We ran r²SCAN on orthorhombic NbAl in Cmmm and found that its volume is 17 Å³ per atom.